Simulation summary

| crystal | symmetry | functional | remark | result |
|---|---|---|---|---|
| Co7Sn | No. 225 | PBEsol | - | conventional cell volume 368.7 Å³; number of formula units Z 4; volume per atom 11.52 Å³ |
| TiMnRu2 | No. 123 | PBEsol | - | conventional cell volume 53.80 Å³; number of atoms in the cell 4 |
| YBi3Cl12 | No. 229 | PET-MAD-S 1.6 (machine-learned potential) | - | conventional cell volume 1242 Å³; number of atoms in the cell 32 |
| BiSeCl | P21/m | HSE06+D3 | - | conventional cell volume 184.4 Å³; number of formula units Z 2 |
| stibnite-type bismuth sulphide | - | r²SCAN+rVV10 | - | conventional cell volume 501.8 Å³; number of atoms in the cell 20 |
| YbMn2Pb2 | No. 139 | MS-B86bl | not the ground state; doubtful: it relaxed to a cell whose proportions differ from the given one's by over 8% | conventional cell volume (10 atoms) 252.8 Å³ |
| RuMoSi4 | P4/mmm | SevenNet-0 (machine-learned potential) | - | conventional cell volume 90.16 Å³; number of atoms in the cell 6; volume per atom 15.03 Å³ |
| Cs2RuBr2F4 | No. 69 | r²SCAN+rVV10 | - | conventional cell volume (Z = 4) 847.4 Å³ |